DFT results

With TDDFT on the F centre (PBE0, in an embedded cluster), we obtain for tetragonal K2CaF4 in I4/mmm a TDDFT ⟨E_abs⟩ of the F center of 2.95 eV, a lowest F-center absorption energy (TDDFT) of 2.75 eV and a F-center band splitting (TDDFT) of 0.61 eV.